Computed values

Co₃FeZr₂ (space group No. 166) by r2SCAN (remark: 51% if the elements aren't told apart) -> fraction of the Wulff shape covered by the predominant {hkl} family 26 %